CsScPuBr6 (space group No. 149) | r2SCAN+U | sizes of spin moments (with spin-orbit coupling, Sc): 0.31 μB | sizes of spin moments (with spin-orbit coupling, Pu): 5.10 μB | net spin moment (with spin-orbit coupling): 5.86 μB per formula unit
UBC (space group No. 63) | DFT (r2SCAN) | sizes of spin moments (with spin-orbit coupling, U): 0.80 μB
TaCo2Ni (space group No. 123) | DFT (r2SCAN) | sizes of spin moments (with spin-orbit coupling, Ta): 0.20 μB | sizes of spin moments (with spin-orbit coupling, Co): 0.65 μB | net spin moment (with spin-orbit coupling): 0.90 μB per formula unit
SrYBi (space group I4/mmm) | r2SCAN+rVV10 | sizes of spin moments (with spin-orbit coupling, Y): 0.41 μB | net spin moment (with spin-orbit coupling): 0.75 μB per formula unit
Np2AsSe (space group No. 123) | DFT (r2SCAN) | sizes of spin moments (with spin-orbit coupling, Np): 3.58 μB | net spin moment (with spin-orbit coupling): 7.93 μB per formula unit
Li2UAt6 (space group No. 162) | r2SCAN+rVV10 | sizes of spin moments (with spin-orbit coupling, U): 2.08 μB
RbNiPu2Se4 (space group No. 63) | r2SCAN+rVV10 | sizes of spin moments (with spin-orbit coupling, Ni): 0.85 μB | sizes of spin moments (with spin-orbit coupling, Pu): 4.63 μB
SrAu(SeO3)2 (space group No. 15) | DFT (r2SCAN) | sizes of spin moments (with spin-orbit coupling, Au): 0.46 μB
KCrHfS4 (space group No. 6) | DFT (r2SCAN) | sizes of spin moments (with spin-orbit coupling, Cr): 2.77 μB
CsCrSnCl6 (space group No. 149) | r2SCAN+U+rVV10 | sizes of spin moments (with spin-orbit coupling, Cr): 2.73 μB
EuThAs2 (space group No. 166) | r2SCAN+rVV10 | sizes of spin moments (with spin-orbit coupling, Eu): 6.67 μB
Tl2ReI4Cl2 (space group C2/m) | r2SCAN+rVV10 | sizes of spin moments (with spin-orbit coupling, Re): 1.69 μB
Ta2NbSe2S4 (space group No. 156) | r2SCAN+rVV10 | sizes of spin moments (with spin-orbit coupling, Ta): 0.28 μB | sizes of spin moments (with spin-orbit coupling, Nb): 0.52 μB | net spin moment (with spin-orbit coupling): 2.16 μB per formula unit
Rb3CrPu2Te6 (space group C2/m) | r2SCAN+rVV10 | sizes of spin moments (with spin-orbit coupling, Cr): 3.37 μB | sizes of spin moments (with spin-orbit coupling, Pu): 4.78 μB
Na2ThPuF8 (space group No. 119) | DFT (r2SCAN) | sizes of spin moments (with spin-orbit coupling, Pu): 4.91 μB | net spin moment (with spin-orbit coupling): 5.84 μB per formula unit
NpFe2Si2 (space group No. 139) | DFT (r2SCAN) | sizes of spin moments (with spin-orbit coupling, Np): 3.35 μB | sizes of spin moments (with spin-orbit coupling, Fe): 2.25 μB